DFT results

With r2SCAN, we obtain for ZnSc2O4 [Fd-3m] an α<sub>V</sub>/3 at 1000 K of 9.1 10⁻⁶/K and an α<sub>V</sub>/3 at 1300 K of 9.2 10⁻⁶/K.
With r2SCAN, we obtain for Co2Ga9 [P21/c] an average QTAIM atomic volume of Co of 13.3 Å3 and an average QTAIM atomic volume of Ga of 15.6 Å3.